* YLuInF7 (space group Amm2): r²SCAN+rVV10 calculated VBM–CBM gap 4.29 eV
* Ti2MoSb (space group #123): optB88-vdW calculated VBM–CBM gap 0.00 eV